First-principles data

1. Ti5Ga2Sb2 (Cmce): DFT-r2SCAN density of states at the Fermi energy 0.67 per eV per atom
2. Pd5PtSe12 (C2/m, monoclinic): r2SCAN+rVV10 density of states at the Fermi energy 0.29 per eV per atom
3. Ni5Ga3Sn2 (Cmcm): DFT-r2SCAN density of states at the Fermi energy 0.39 per eV per atom
4. Sc8As4Se3 (C2/m, monoclinic): DFT-r2SCAN density of states at the Fermi energy 0.48 per eV per atom
5. Y4PtSeS2 (P2/m, monoclinic): DFT-r2SCAN density of states at the Fermi energy 0.49 per eV per atom
6. Nb3Co3C (Fd-3m, cubic): DFT-r2SCAN density of states at the Fermi energy 0.83 per eV per atom
7. La3IrIn3Ge2 (P-62m): DFT-r2SCAN density of states at the Fermi energy 0.26 per eV per atom
8. Sr3Zn2Al9 (Immm): DFT-r2SCAN density of states at the Fermi energy 0.34 per eV per atom
9. Pd3AuIn (Cmcm, orthorhombic): DFT-r2SCAN density of states at the Fermi energy 0.41 per eV per atom
10. LaAu2ZnGe (I-4m2, tetragonal): DFT-r2SCAN density of states at the Fermi energy 0.41 per eV per atom
11. Ti5Sn3As (P6_3/mcm, hexagonal): DFT-r2SCAN density of states at the Fermi energy 0.51 per eV per atom
12. MgZr3Tc2 (P4/mmm, tetragonal): DFT-r2SCAN density of states at the Fermi energy 0.64 per eV per atom